Calculations on YNi2Ge in Pnma with r2SCAN yield an yttrium 4d density of states at the Fermi energy per eV per yttrium atom of 0.48, a nickel 3d density of states at the Fermi energy per eV per nickel atom of 0.37, a germanium 4s density of states at the Fermi energy per eV per germanium atom of 0.015 and a germanium 4p density of states at the Fermi energy per eV per germanium atom of 0.29.
With r2SCAN, we obtain for Pd2PtZn9 in P-1 a palladium 4d density of states at the Fermi energy per eV per palladium atom of 0.12, a platinum 5d density of states at the Fermi energy per eV per platinum atom of 0.17 and a zinc 3d density of states at the Fermi energy per eV per zinc atom of 0.005.
With r2SCAN, we obtain for La2Ni7Ga12 in P-6 a lanthanum 5d density of states at the Fermi energy per eV per lanthanum atom of 0.41, a lanthanum 4f density of states at the Fermi energy per eV per lanthanum atom of 0.042, a nickel 3d density of states at the Fermi energy per eV per nickel atom of 0.31, a gallium 4s density of states at the Fermi energy per eV per gallium atom of 0.026 and a gallium 4p density of states at the Fermi energy per eV per gallium atom of 0.17.
With r2SCAN, we obtain for YRuSi2 in P21/m an yttrium 4d density of states at the Fermi energy per eV per yttrium atom of 0.56, a ruthenium 4d density of states at the Fermi energy per eV per ruthenium atom of 0.39 and a silicon 3p density of states at the Fermi energy per eV per silicon atom of 0.19.
With r2SCAN, we obtain for CuAl2S4 in I-42m a copper 3d density of states at the Fermi energy per eV per copper atom of 1.01, an aluminum 3p density of states at the Fermi energy per eV per aluminum atom of 0.030 and a sulfur 3p density of states at the Fermi energy per eV per sulfur atom of 0.46.
Calculations on La3Zn3Sn2 in Cmcm with r2SCAN yield a lanthanum 5d density of states at the Fermi energy per eV per lanthanum atom of 1.14, a lanthanum 4f density of states at the Fermi energy per eV per lanthanum atom of 0.062, a zinc 3d density of states at the Fermi energy per eV per zinc atom of 0.010, a tin 5s density of states at the Fermi energy per eV per tin atom of 0.010 and a tin 5p density of states at the Fermi energy per eV per tin atom of 0.14.
Calculations on Sr2IrB10 in Pbam with r2SCAN yield a strontium 4d density of states at the Fermi energy per eV per strontium atom of 0.10, an iridium 5d density of states at the Fermi energy per eV per iridium atom of 0.44 and a boron 2p density of states at the Fermi energy per eV per boron atom of 0.17.
Calculations on Ba4PtAg3 in Pmm2 with r2SCAN yield a barium 5d density of states at the Fermi energy per eV per barium atom of 0.89, a platinum 5d density of states at the Fermi energy per eV per platinum atom of 0.14 and a silver 4d density of states at the Fermi energy per eV per silver atom of 0.026.
Calculations on Er5Tl3 in I4/mcm with r2SCAN yield an erbium 5d density of states at the Fermi energy per eV per erbium atom of 0.53, a thallium 6s density of states at the Fermi energy per eV per thallium atom of 0.011 and a thallium 6p density of states at the Fermi energy per eV per thallium atom of 0.18.
Calculations on LaYCo2Ge2C in Cm with r2SCAN yield a lanthanum 5d density of states at the Fermi energy per eV per lanthanum atom of 0.49, a lanthanum 4f density of states at the Fermi energy per eV per lanthanum atom of 0.075, an yttrium 4d density of states at the Fermi energy per eV per yttrium atom of 0.49, a cobalt 3d density of states at the Fermi energy per eV per cobalt atom of 0.70, a germanium 4s density of states at the Fermi energy per eV per germanium atom of 0.019 and a germanium 4p density of states at the Fermi energy per eV per germanium atom of 0.26.
Calculations on Sc4SeS3 in Pm-3m with r2SCAN yield a scandium 3d density of states at the Fermi energy per eV per scandium atom of 0.94, a selenium 4p density of states at the Fermi energy per eV per selenium atom of 0.065 and a sulfur 3p density of states at the Fermi energy per eV per sulfur atom of 0.068.
With r2SCAN, we obtain for La2Mg4CoPt in Amm2 a lanthanum 5d density of states at the Fermi energy per eV per lanthanum atom of 0.93, a lanthanum 4f density of states at the Fermi energy per eV per lanthanum atom of 0.11, a cobalt 3d density of states at the Fermi energy per eV per cobalt atom of 0.47 and a platinum 5d density of states at the Fermi energy per eV per platinum atom of 0.12.
Calculations on NbNi12Si3 in P4/mmm with r2SCAN yield a niobium 4d density of states at the Fermi energy per eV per niobium atom of 0.14, a nickel 3d density of states at the Fermi energy per eV per nickel atom of 0.22 and a silicon 3p density of states at the Fermi energy per eV per silicon atom of 0.18.
Calculations on Y6S5 in C2/m with r2SCAN yield an yttrium 4d density of states at the Fermi energy per eV per yttrium atom of 0.67 and a sulfur 3p density of states at the Fermi energy per eV per sulfur atom of 0.061.
With r2SCAN, we obtain for Hf2BiSb in P4mm a hafnium 5d density of states at the Fermi energy per eV per hafnium atom of 0.73, a bismuth 6s density of states at the Fermi energy per eV per bismuth atom of 0.025, a bismuth 6p density of states at the Fermi energy per eV per bismuth atom of 0.36, an antimony 5s density of states at the Fermi energy per eV per antimony atom of 0.035 and an antimony 5p density of states at the Fermi energy per eV per antimony atom of 0.31.
With r2SCAN, we obtain for Hf2Cr3Si in P63/mmc a hafnium 5d density of states at the Fermi energy per eV per hafnium atom of 0.84, a chromium 3d density of states at the Fermi energy per eV per chromium atom of 0.87 and a silicon 3p density of states at the Fermi energy per eV per silicon atom of 0.098.
Calculations on Ce6Pa4O19 in Cm with r2SCAN yield a cerium 5d density of states at the Fermi energy per eV per cerium atom of 0.053, a cerium 4f density of states at the Fermi energy per eV per cerium atom of 1.76, a protactinium 6d density of states at the Fermi energy per eV per protactinium atom of 0.025, a protactinium 5f density of states at the Fermi energy per eV per protactinium atom of 1.16 and an oxygen 2p density of states at the Fermi energy per eV per oxygen atom of 0.012.
Calculations on Mn2Pt4Cu3 in C2/m with r2SCAN yield a manganese 3d density of states at the Fermi energy per eV per manganese atom of 0.20, a platinum 5d density of states at the Fermi energy per eV per platinum atom of 0.35 and a copper 3d density of states at the Fermi energy per eV per copper atom of 0.11.
Calculations on La4ZrAs5 in I4 with r2SCAN+rVV10 yield a lanthanum 5d density of states at the Fermi energy per eV per lanthanum atom of 0.30, a lanthanum 4f density of states at the Fermi energy per eV per lanthanum atom of 0.048, a zirconium 4d density of states at the Fermi energy per eV per zirconium atom of 0.51, an arsenic 4s density of states at the Fermi energy per eV per arsenic atom of 0.002 and an arsenic 4p density of states at the Fermi energy per eV per arsenic atom of 0.081.
Calculations on SrNiPtAl5 in Imm2 with r2SCAN yield a strontium 4d density of states at the Fermi energy per eV per strontium atom of 0.26, a nickel 3d density of states at the Fermi energy per eV per nickel atom of 0.28, a platinum 5d density of states at the Fermi energy per eV per platinum atom of 0.16 and an aluminum 3p density of states at the Fermi energy per eV per aluminum atom of 0.25.
With r2SCAN, we obtain for HfZr2IrAu2In3 in Amm2 a hafnium 5d density of states at the Fermi energy per eV per hafnium atom of 0.82, a zirconium 4d density of states at the Fermi energy per eV per zirconium atom of 0.95, an iridium 5d density of states at the Fermi energy per eV per iridium atom of 0.29, a gold 5d density of states at the Fermi energy per eV per gold atom of 0.098, an indium 5s density of states at the Fermi energy per eV per indium atom of 0.009 and an indium 5p density of states at the Fermi energy per eV per indium atom of 0.23.
With r2SCAN, we obtain for TiMn3P2 in C2/m a titanium 3d density of states at the Fermi energy per eV per titanium atom of 0.69, a manganese 3d density of states at the Fermi energy per eV per manganese atom of 0.52 and a phosphorus 3p density of states at the Fermi energy per eV per phosphorus atom of 0.10.
With r2SCAN, we obtain for ordered ZrRhCuIn0.5Al0.5 in P-4m2 a zirconium 4d density of states at the Fermi energy per eV per zirconium atom of 1.13, a rhodium 4d density of states at the Fermi energy per eV per rhodium atom of 0.51, a copper 3d density of states at the Fermi energy per eV per copper atom of 0.25, an indium 5s density of states at the Fermi energy per eV per indium atom of 0.024, an indium 5p density of states at the Fermi energy per eV per indium atom of 0.46 and an aluminum 3p density of states at the Fermi energy per eV per aluminum atom of 0.49.
Calculations on nickel(III) phosphate (NiPO4) in C2 with r2SCAN+U yield a nickel 3d density of states at the Fermi energy per eV per nickel atom of 0.13, a phosphorus 3p density of states at the Fermi energy per eV per phosphorus atom of 0.004 and an oxygen 2p density of states at the Fermi energy per eV per oxygen atom of 0.12.